{"compound": "Ca3Mg5Si8O24", "space_group": "P1", "method": "r²SCAN", "E_hull [meV/atom]": 9, "atomisation energy per atom [eV atom⁻¹]": 6.16, "theoretical density [g/cm^3]": 3.24}
{"compound": "ZnInPS", "space_group": "R3m", "method": "HSE", "length of lattice vector a [angstrom]": 4.043, "c-axis length [angstrom]": 19.59, "theoretical density [g/cm^3]": 4.368, "average nearest-neighbor distance ⟨dNN⟩ [angstrom]": 2.416, "smallest interatomic separation [angstrom]": 2.358}
{"compound": "Y2C electride", "system": "-1.6% equibiaxial strain in (0001)", "method": "r²SCAN", "lowest optical-branch frequency at the BZ center (negative for an imaginary mode) [cm⁻¹]": 132.7}
{"compound": "MnPtTeO6", "space_group": "P-31c", "method": "r2SCAN+U", "avg. on-site spring constant k of Mn [N/m]": 101, "avg. on-site spring constant k of Pt [N/m]": 739, "avg. on-site spring constant k of Te [N/m]": 673, "avg. on-site spring constant k of O [N/m]": 243}
{"compound": "Zr5Os4Ag", "space_group": "P4/mmm", "system": "neutral Ag vacancy, Ag-rich", "method": "r²SCAN", "energy of formation with atoms fixed at their unrelaxed positions [eV]": 1.14}
{"compound": "TaSb2", "space_group": "C2/m", "system": "p-type transport", "method": "HSE06 + SOC", "thermoelectric power (TEP) at 600 K with doping of 1e+18 per cubic centimetre [uV/K]": -30, "thermoelectric power (TEP) at 600 K with doping of 1e+19 per cubic centimetre [uV/K]": -29, "thermoelectric power (TEP) at 600 K with doping of 1e+20 per cubic centimetre [uV/K]": -12, "thermoelectric power (TEP) at 600 K with doping of 1e+21 per cubic centimetre [uV/K]": 48}
{"compound": "UIr", "space_group": "Cmcm", "method": "r²SCAN", "⟨q_Bader⟩(U) [e]": 1.47, "⟨q_Bader⟩(Ir) [e]": -1.47}
{"compound": "Ba2PbB2S6", "space_group": "C2/m", "method": "HSE", "calculated minimum direct band gap [eV]": 2.83, "calculated energy gap including spin-orbit interaction [eV]": 1.84, "calculated direct band gap with SOC [eV]": 2.70}